First-principles data

When ZrVO4F (space group C2/m) (at 300 K) is calculated with DFT (r2SCAN), the frequency at 50% cumulative lattice thermal conductivity for 100 nm grains is 97 cm⁻¹ and the frequency at 90% cumulative lattice thermal conductivity for 100 nm grains is 373 cm⁻¹.
We ran DFT (r2SCAN) on TbAl3(BO3)4 (space group R32) (at 300 K) and found that its frequency at 50% cumulative lattice thermal conductivity for 100 nm grains is 138 cm⁻¹ and its frequency at 90% cumulative lattice thermal conductivity for 100 nm grains is 324 cm⁻¹.
When Li4TiO4 (space group Cmcm) (at 600 K) is calculated with DFT (r2SCAN), the frequency at 50% cumulative lattice thermal conductivity for 100 nm grains is 116 cm⁻¹ and the frequency at 90% cumulative lattice thermal conductivity for 100 nm grains is 316 cm⁻¹.
We ran DFT (r2SCAN) on As$_{3}$NSn$_{2}$Zn$_{2}$ (space group C2, no. 5) (at 600 K) and found that its frequency at 50% cumulative lattice thermal conductivity for 100 nm grains is 54 cm⁻¹ and its frequency at 90% cumulative lattice thermal conductivity for 100 nm grains is 112 cm⁻¹.